LDA run on orthorhombic Cs2SnBrCl3I2 (Amm2) (remark: doubtful: it includes the strain energy of another functional's geometry) finished: ΔE relative to the Fmm2 configuration = 9.227 meV/atom